Simulation summary

Crystal  Symmetry  Method  Remark  Result
CaPd2Sn  Fm-3m  r²SCAN  -  total magnetization 0.00 μB per formula unit
Ru3SiU2  R-3m  GGA-PBE  -  magnetic moment per formula unit 1.29 μB
Zr12Ge2N4PoTe  Pmm2  r²SCAN  -  net magnetic moment 0.00 μB/formula unit
Ti4AlSiN2  P-6m2  r²SCAN  -  magnetic moment per formula unit 0.00 μB
AsCu2S3  Cmc2_1  r²SCAN  -  magnetic moment per formula unit 0.00 μB
Gd2Na2Sb2Se9  C2/m  r2SCAN+rVV10  the magnetic order is undecided  total spin moment 0.00 μB/formula unit
CaPbN2  R-3m  r²SCAN  -  total spin moment 0.00 μB per formula unit
B2CeIr3  P6/mmm  GGA-PBEsol  -  total spin moment 0.48 μB/formula unit
F6InRu  R-3m  HSE  not the ground state  total magnetization per formula unit 3.00 Bohr magnetons
Na2O3Ti  Cc  r²SCAN  -  total magnetic moment 0.00 μB/formula unit
MgBi  P-3m1  r²SCAN  -  net moment 0.00 μB/formula unit
NbO4V  P-42_1m  PW91+U  other calculations of this phase find no net moment  net moment 2.00 μB/formula unit